Within HSE06 + SOC, Bi4GeTe7 (P-3m1) is found to have an intrinsic Seebeck coefficient at 300 K with DOS scattering of -31 μV K⁻¹, an intrinsic Seebeck coefficient at 600 K with DOS scattering of -38 μV K⁻¹ and an intrinsic Seebeck coefficient at 900 K with DOS scattering of -40 μV K⁻¹. zinc-blende indium antimonide (F-43m) was studied in HSE06 + SOC, where its intrinsic Seebeck coefficient at 300 K with DOS scattering equals -154 μV K⁻¹, its intrinsic Seebeck coefficient at 600 K with DOS scattering equals -69 μV K⁻¹ and its intrinsic Seebeck coefficient at 900 K with DOS scattering equals -48 μV K⁻¹. Hf3PN6 (Cmc21) was studied in r2SCAN + SOC (remark: The undoped crystal's own electrons and holes change the coefficient by 10 μV/K or more up to 10²¹ per cm³ at 300 K, up to 10²¹ at 600 K and up to 10²¹ at 900 K, and the second set's often at heavier doping and lower temperature too. Those values, of which some even have their sign reversed, hang on the overlap, and on giving electrons and holes the same relaxation time. r2SCAN can close a real gap. HSE06 gives these bands no gap), where its intrinsic Seebeck coefficient at 300 K with DOS scattering equals -13 μV K⁻¹, its intrinsic Seebeck coefficient at 600 K with DOS scattering equals -22 μV K⁻¹ and its intrinsic Seebeck coefficient at 900 K with DOS scattering equals -29 μV K⁻¹. LiYSe2 (R-3m) was studied in r2SCAN + SOC, where its intrinsic Seebeck coefficient at 900 K with DOS scattering equals -426 μV K⁻¹. Ta2PdS6 (C2/m) was studied in HSE06 + SOC, where its intrinsic Seebeck coefficient at 300 K with DOS scattering equals 480 μV K⁻¹, its intrinsic Seebeck coefficient at 600 K with DOS scattering equals 238 μV K⁻¹ and its intrinsic Seebeck coefficient at 900 K with DOS scattering equals 161 μV K⁻¹. Within r2SCAN + SOC, CaGaSn (P63/mmc) (remark: The undoped crystal's own electrons and holes change the coefficient by 10 μV/K or more up to 10²⁰ per cm³ at 300 K, up to 10²⁰ at 600 K and up to 10²¹ at 900 K, and the second set's often at heavier doping and lower temperature too. Those values, of which some even have their sign reversed, hang on the overlap, and on giving electrons and holes the same relaxation time. r2SCAN can close a real gap. HSE06 gives these bands no gap) is found to have an intrinsic Seebeck coefficient at 300 K with DOS scattering of 20 μV K⁻¹, an intrinsic Seebeck coefficient at 600 K with DOS scattering of 24 μV K⁻¹ and an intrinsic Seebeck coefficient at 900 K with DOS scattering of 25 μV K⁻¹. Within r2SCAN + SOC, CuAlSnS4 (Imma) (remark: The undoped crystal's own electrons and holes change the coefficient by 10 μV/K or more up to 10¹⁸ per cm³ at 600 K and up to 10¹⁹ at 900 K, and the second set's often at heavier doping and lower temperature too. Those values, of which some even have their sign reversed, hang on the gap, and on giving electrons and holes the same relaxation time. r2SCAN usually makes a gap too narrow. HSE06 gives these bands a gap of 1.46 eV) is found to have an intrinsic Seebeck coefficient at 600 K with DOS scattering of -698 μV K⁻¹ and an intrinsic Seebeck coefficient at 900 K with DOS scattering of -492 μV K⁻¹. Cs2Pt3S4 (Fmmm) was studied in r2SCAN + SOC, where its intrinsic Seebeck coefficient at 900 K with DOS scattering equals -159 μV K⁻¹. CdGa4Sb4S (R3m) was studied in r2SCAN + SOC (remark: The undoped crystal's own electrons and holes change the coefficient by 10 μV/K or more up to 10¹⁸ per cm³ at 600 K and up to 10¹⁹ at 900 K, and the second set's often at heavier doping and lower temperature too. Those values, of which some even have their sign reversed, hang on the gap, and on giving electrons and holes the same relaxation time. r2SCAN usually makes a gap too narrow. HSE06 gives these bands a gap of 0.55 eV), where its intrinsic Seebeck coefficient at 300 K with DOS scattering equals -369 μV K⁻¹, its intrinsic Seebeck coefficient at 600 K with DOS scattering equals -191 μV K⁻¹ and its intrinsic Seebeck coefficient at 900 K with DOS scattering equals -134 μV K⁻¹. magnesium tetraphosphide (P21/c) was studied in HSE06 + SOC, where its intrinsic Seebeck coefficient at 900 K with DOS scattering equals -215 μV K⁻¹. Within r2SCAN + SOC, TiAsTe (Immm) (remark: The undoped crystal's own electrons and holes change the coefficient by 10 μV/K or more up to 10²¹ per cm³ at 300 K, up to 10²¹ at 600 K and up to 10²¹ at 900 K, and the second set's often at heavier doping and lower temperature too. Those values, of which some even have their sign reversed, hang on the overlap, and on giving electrons and holes the same relaxation time. r2SCAN can close a real gap. HSE06 gives these bands no gap) is found to have an intrinsic Seebeck coefficient at 300 K with DOS scattering of -4 μV K⁻¹, an intrinsic Seebeck coefficient at 600 K with DOS scattering of -14 μV K⁻¹ and an intrinsic Seebeck coefficient at 900 K with DOS scattering of -25 μV K⁻¹. ZnGaAsS (R3m) was studied in r2SCAN + SOC, where its intrinsic Seebeck coefficient at 900 K with DOS scattering equals -750 μV K⁻¹. BaCaZnP2 (Cmc21) was studied in r2SCAN + SOC (remark: The undoped crystal's own electrons and holes change the coefficient by 10 μV/K or more up to 10¹⁸ per cm³ at 900 K, and the second set's often at heavier doping and lower temperature too. Those values hang on the gap, and on giving electrons and holes the same relaxation time. r2SCAN usually makes a gap too narrow. HSE06 gives these bands a gap of 1.18 eV), where its intrinsic Seebeck coefficient at 600 K with DOS scattering equals -588 μV K⁻¹ and its intrinsic Seebeck coefficient at 900 K with DOS scattering equals -416 μV K⁻¹. Within HSE06 + SOC, diindium pentatelluride(I) is found to have an intrinsic Seebeck coefficient at 600 K with DOS scattering of -810 μV K⁻¹ and an intrinsic Seebeck coefficient at 900 K with DOS scattering of -559 μV K⁻¹. Within r2SCAN + SOC, herzenbergite (tin monosulfide) (remark: The undoped crystal's own electrons and holes change the coefficient by 10 μV/K or more up to 10¹⁸ per cm³ at 900 K, and the second set's often at heavier doping and lower temperature too. Those values hang on the gap, and on giving electrons and holes the same relaxation time. r2SCAN usually makes a gap too narrow. HSE06 gives these bands a gap of 1.17 eV) is found to have an intrinsic Seebeck coefficient at 600 K with DOS scattering of -698 μV K⁻¹ and an intrinsic Seebeck coefficient at 900 K with DOS scattering of -450 μV K⁻¹. SrAg2SiSe2S2 (C2) was studied in HSE06 + SOC, where its intrinsic Seebeck coefficient at 900 K with DOS scattering equals -397 μV K⁻¹. CaC2 (I4/mmm) was studied in r2SCAN + SOC, where its intrinsic Seebeck coefficient at 900 K with DOS scattering equals -941 μV K⁻¹. Na2YbCdSb2 (Pmc21) was studied in r2SCAN + SOC (remark: The undoped crystal's own electrons and holes change the coefficient by 10 μV/K or more up to 10²¹ per cm³ at 300 K, up to 10²¹ at 600 K and up to 10²¹ at 900 K, and the second set's often at heavier doping and lower temperature too. Those values, of which some even have their sign reversed, hang on the overlap, and on giving electrons and holes the same relaxation time. r2SCAN can close a real gap. HSE06 gives these bands a gap of 0.68 eV; The holes are so heavy that they may hop rather than move in bands, which the calculation assumes), where its intrinsic Seebeck coefficient at 300 K with DOS scattering equals -102 μV K⁻¹, its intrinsic Seebeck coefficient at 600 K with DOS scattering equals -80 μV K⁻¹ and its intrinsic Seebeck coefficient at 900 K with DOS scattering equals -65 μV K⁻¹. SrGa2Te4 (I422) was studied in HSE06 + SOC, where its intrinsic Seebeck coefficient at 600 K with DOS scattering equals -560 μV K⁻¹ and its intrinsic Seebeck coefficient at 900 K with DOS scattering equals -412 μV K⁻¹. Within HSE06 + SOC, tetradymite Bi2Te2S is found to have an intrinsic Seebeck coefficient at 300 K with DOS scattering of -334 μV K⁻¹, an intrinsic Seebeck coefficient at 600 K with DOS scattering of -189 μV K⁻¹ and an intrinsic Seebeck coefficient at 900 K with DOS scattering of -137 μV K⁻¹. Within HSE06 + SOC, Mg9Si5 (P63/m) is found to have an intrinsic Seebeck coefficient at 900 K with DOS scattering of 32 μV K⁻¹. CsCeCuS3 (Cmcm) was studied in r2SCAN + SOC (remark: The undoped crystal's own electrons and holes change the coefficient by 10 μV/K or more up to 10¹⁸ per cm³ at 600 K and up to 10¹⁹ at 900 K, and the second set's often at heavier doping and lower temperature too. Those values hang on the gap, and on giving electrons and holes the same relaxation time. r2SCAN usually makes a gap too narrow), where its intrinsic Seebeck coefficient at 600 K with DOS scattering equals 622 μV K⁻¹ and its intrinsic Seebeck coefficient at 900 K with DOS scattering equals 423 μV K⁻¹. BaSi7P10 (P1) was studied in HSE06 + SOC, where its intrinsic Seebeck coefficient at 900 K with DOS scattering equals -749 μV K⁻¹. BiScSe3 (P21/m) was studied in HSE06 + SOC, where its intrinsic Seebeck coefficient at 600 K with DOS scattering equals -84 μV K⁻¹.